- zinc-blende HgTe: PET-OMAD-S (machine-learned potential) incompressibility 37 GPa; vs experiment: bulk modulus 43.7 GPa (single crystal, 290 K, from measured single-crystal stiffnesses)
- β-cristobalite SiO2 (I-42d), P = 2 GPa: GGA-PBEsol incompressibility 29 GPa; vs experiment: SiO2 (phase not stated) at ambient pressure: bulk modulus 38 GPa (silica)
- Tl2HgBr4 (P2_1): r2SCAN+rVV10 incompressibility 15 GPa
- EuScReH6 (F-43m): r²SCAN incompressibility 79 GPa
- GaN: GGA-PBEsol incompressibility 188 GPa; vs experiment: bulk modulus 195 GPa (wurtzite)
- RbNaS (P4/nmm): GGA-PBE incompressibility 22 GPa
- TiClF3 (C2/m): r2SCAN+rVV10 incompressibility 23 GPa
- PdAsP (Cc): LDA incompressibility 112 GPa